Compound	Symmetry	Functional	Calculated Eg^dir (with SOC) [eV]
CsRbTiTe3	C2/m	r²SCAN+rVV10	0.84